Calculated properties

Formula; Symmetry; Functional; Result
In13Bi3; Amm2; r2SCAN; "number of 5s electrons per indium atom in filled states 1.4; In 5s-band center vs. EF (occupied states) -4.48 eV; number of 5p electrons per indium atom in filled states 1.6; In 5p-band center vs. EF (occupied states) -3.56 eV; number of 6s electrons per bismuth atom in filled states 1.8; Bi 6s-band center vs. EF (occupied states) -10.65 eV"
Mg4NiZn3; P4/mmm; r2SCAN; "number of 3d electrons per nickel atom in filled states 9.1; Ni 3d-band center vs. EF (occupied states) -1.57 eV; number of 3d electrons per zinc atom in filled states 10; Zn 3d-band center vs. EF (occupied states) -7.71 eV"